Calculated properties

Ca5SiO4(AsO4)2 (space group P212121)
functional: r2SCAN meta-GGA
n(Si 3p) per atom summed over filled states: 0.9
barycentre of the filled part of the Si 3p band referenced to the valence band edge Ev: -3.07 eV
n(As 4s) per atom summed over filled states: 0.5
barycentre of the filled part of the As 4s band referenced to the valence band edge Ev: -8.11 eV
n(As 4p) per atom summed over filled states: 1.2
barycentre of the filled part of the As 4p band referenced to the valence band edge Ev: -4.71 eV

tetragonal Ni9Zn2Al (space group P4/mmm)
functional: r2SCAN meta-GGA
n(Ni 3d) per atom summed over filled states: 8.9
occupied Ni 3d band center relative to the Fermi level: -1.93 eV
n(Zn 3d) per atom summed over filled states: 10
occupied Zn 3d band center relative to the Fermi level: -7.25 eV
n(Al 3p) per atom summed over filled states: 2.5
occupied Al 3p band center relative to the Fermi level: -4.31 eV

Pd3Ge4 (space group R-3m)
functional: r2SCAN meta-GGA
n(Pd 4d) per atom summed over filled states: 9.2
occupied Pd 4d band center relative to the Fermi level: -3.96 eV
n(Ge 4s) per atom summed over filled states: 1.5
occupied Ge 4s band center relative to the Fermi level: -8.60 eV
n(Ge 4p) per atom summed over filled states: 2.5
occupied Ge 4p band center relative to the Fermi level: -3.69 eV

rhombohedral LaRh12B6 (space group R-3m)
functional: r2SCAN meta-GGA
n(B 2p) per atom summed over filled states: 2.4
occupied B 2p band center relative to the Fermi level: -4.46 eV

LiScTl2 (space group P4/mmm)
functional: r2SCAN meta-GGA
n(Sc 3d) per atom summed over filled states: 1.9
occupied Sc 3d band center relative to the Fermi level: -1.77 eV
n(Tl 6s) per atom summed over filled states: 1.4
occupied Tl 6s band center relative to the Fermi level: -6.91 eV
n(Tl 6p) per atom summed over filled states: 2.3
occupied Tl 6p band center relative to the Fermi level: -2.42 eV

trigonal LiTlZrBr6 (space group P-31c)
functional: r2SCAN+rVV10
n(Tl 6s) per atom summed over filled states: 2.0
barycentre of the filled part of the Tl 6s band referenced to the valence band edge Ev: -3.45 eV
n(Tl 6p) per atom summed over filled states: 0.8
n(Zr 4d) per atom summed over filled states: 2.5
n(Br 4p) per atom summed over filled states: 5.4
barycentre of the filled part of the Br 4p band referenced to the valence band edge Ev: -2.03 eV

hexagonal HoZn3P3 (space group P63/mmc)
functional: r2SCAN meta-GGA
n(Ho 5d) per atom summed over filled states: 2.1
n(Zn 3d) per atom summed over filled states: 10
barycentre of the filled part of the Zn 3d band referenced to the valence band edge Ev: -7.55 eV
n(P 3p) per atom summed over filled states: 4.5
barycentre of the filled part of the P 3p band referenced to the valence band edge Ev: -3.22 eV

SrLaY2Ru (space group P4/mmm)
functional: r2SCAN meta-GGA
n(Ru 4d) per atom summed over filled states: 7.5
occupied Ru 4d band center relative to the Fermi level: -2.23 eV

monoclinic La6Bi2SbTe3 (space group C2/m)
functional: r2SCAN+rVV10
n(La 5d) per atom summed over filled states: 2.1
n(La 4f) per atom summed over filled states: 0.2
occupied La 4f band center relative to the Fermi level: -1.97 eV
n(Bi 6s) per atom summed over filled states: 1.6
occupied Bi 6s band center relative to the Fermi level: -10.89 eV
n(Bi 6p) per atom summed over filled states: 3.7

triclinic C10H11ClN2OS (space group P-1)
functional: r2SCAN+rVV10
n(N 2p) per atom summed over filled states: 3.7
barycentre of the filled part of the N 2p band referenced to the valence band edge Ev: -6.25 eV
n(S 3p) per atom summed over filled states: 4.4
barycentre of the filled part of the S 3p band referenced to the valence band edge Ev: -1.23 eV
n(Cl 3p) per atom summed over filled states: 5.2
barycentre of the filled part of the Cl 3p band referenced to the valence band edge Ev: -2.73 eV

Ta2NbO7F (space group Cmmm)
functional: r2SCAN meta-GGA
n(F 2p) per atom summed over filled states: 5.6
barycentre of the filled part of the F 2p band referenced to the valence band edge Ev: -4.28 eV

tetragonal LaZrSn (space group P4/nmm)
functional: r2SCAN meta-GGA
n(La 5d) per atom summed over filled states: 2.1
occupied La 5d band center relative to the Fermi level: -1.36 eV
n(La 4f) per atom summed over filled states: 0.1
occupied La 4f band center relative to the Fermi level: -1.06 eV
n(Zr 4d) per atom summed over filled states: 3.0
occupied Zr 4d band center relative to the Fermi level: -1.27 eV

triclinic Ag3Br5 (space group P-1)
functional: r2SCAN+rVV10
n(Ag 4d) per atom summed over filled states: 9.9
barycentre of the filled part of the Ag 4d band referenced to the valence band edge Ev: -2.62 eV
n(Br 4p) per atom summed over filled states: 5.3
barycentre of the filled part of the Br 4p band referenced to the valence band edge Ev: -2.79 eV

tetragonal Ti2VRh9 (space group P4/mmm)
functional: r2SCAN meta-GGA
n(Ti 3d) per atom summed over filled states: 2.7
occupied Ti 3d band center relative to the Fermi level: -2.40 eV
n(V 3d) per atom summed over filled states: 3.7
occupied V 3d band center relative to the Fermi level: -2.29 eV
n(Rh 4d) per atom summed over filled states: 8.2
occupied Rh 4d band center relative to the Fermi level: -2.95 eV

monoclinic Mg3Pt4Si2 (space group C2/m)
functional: r2SCAN meta-GGA
n(Pt 5d) per atom summed over filled states: 9.2
occupied Pt 5d band center relative to the Fermi level: -3.76 eV
n(Si 3p) per atom summed over filled states: 3.1
occupied Si 3p band center relative to the Fermi level: -4.41 eV

triclinic FeV3Sb2(PO4)6 (space group P1)
functional: r2SCAN+U
n(Fe 3d) per atom summed over filled states: 5.6
barycentre of the filled part of the Fe 3d band referenced to the valence band edge Ev: -7.30 eV
n(V 3d) per atom summed over filled states: 3.0
barycentre of the filled part of the V 3d band referenced to the valence band edge Ev: -2.36 eV
n(Sb 5s) per atom summed over filled states: 1.8
barycentre of the filled part of the Sb 5s band referenced to the valence band edge Ev: -7.66 eV

IrV2Te6 (space group C2/m)
functional: r2SCAN meta-GGA
n(Ir 5d) per atom summed over filled states: 8.0
occupied Ir 5d band center relative to the Fermi level: -3.36 eV
n(V 3d) per atom summed over filled states: 3.9
occupied V 3d band center relative to the Fermi level: -1.56 eV
n(Te 5s) per atom summed over filled states: 1.8
occupied Te 5s band center relative to the Fermi level: -11.65 eV

orthorhombic Ba2MgIr4Ge4 (space group Cmcm)
functional: r2SCAN meta-GGA
n(Ba 5p) per atom summed over filled states: 6.0
occupied Ba 5p band center relative to the Fermi level: -13.37 eV
n(Ir 5d) per atom summed over filled states: 8.2
occupied Ir 5d band center relative to the Fermi level: -2.76 eV
n(Ge 4s) per atom summed over filled states: 1.5
occupied Ge 4s band center relative to the Fermi level: -8.93 eV

orthorhombic Ca2AgGe3 (space group Fddd)
functional: r2SCAN meta-GGA
n(Ag 4d) per atom summed over filled states: 9.8
occupied Ag 4d band center relative to the Fermi level: -5.61 eV
n(Ge 4s) per atom summed over filled states: 1.5
occupied Ge 4s band center relative to the Fermi level: -9.03 eV
n(Ge 4p) per atom summed over filled states: 3.4
occupied Ge 4p band center relative to the Fermi level: -2.98 eV

orthorhombic SnSb3 (space group Pmm2)
functional: r2SCAN+rVV10
n(Sn 5s) per atom summed over filled states: 1.6
occupied Sn 5s band center relative to the Fermi level: -6.90 eV
n(Sn 5p) per atom summed over filled states: 2.4
occupied Sn 5p band center relative to the Fermi level: -3.38 eV
n(Sb 5s) per atom summed over filled states: 1.7
occupied Sb 5s band center relative to the Fermi level: -9.24 eV

ZrCoPtIn (space group F-43m)
functional: r2SCAN meta-GGA
n(In 5s) per atom summed over filled states: 1.2
occupied In 5s band center relative to the Fermi level: -6.93 eV
n(In 5p) per atom summed over filled states: 2.6
occupied In 5p band center relative to the Fermi level: -3.55 eV

A-type Pr2O3 (space group P-3m1)
functional: r2SCAN meta-GGA
n(Pr 5d) per atom summed over filled states: 1.3
barycentre of the filled part of the Pr 5d band referenced to the valence band edge Ev: -1.97 eV
n(O 2p) per atom summed over filled states: 4.9
barycentre of the filled part of the O 2p band referenced to the valence band edge Ev: -1.33 eV

orthorhombic Y2NiAu3 (space group Pmm2)
functional: r2SCAN meta-GGA
n(Y 4d) per atom summed over filled states: 2.1
occupied Y 4d band center relative to the Fermi level: -2.79 eV
n(Ni 3d) per atom summed over filled states: 8.9
occupied Ni 3d band center relative to the Fermi level: -1.30 eV
n(Au 5d) per atom summed over filled states: 9.6
occupied Au 5d band center relative to the Fermi level: -4.94 eV

orthorhombic MgGaAl6 (space group Amm2)
functional: r2SCAN meta-GGA
n(Ga 4s) per atom summed over filled states: 1.2
occupied Ga 4s band center relative to the Fermi level: -5.98 eV
n(Ga 4p) per atom summed over filled states: 2.3
occupied Ga 4p band center relative to the Fermi level: -4.03 eV
n(Al 3p) per atom summed over filled states: 2.1
occupied Al 3p band center relative to the Fermi level: -4.31 eV